First-principles data

Task: estimate the DFT-r2SCAN result for the Ir/diamond(110) interface.
Answer: interface energy 4.18 J/m²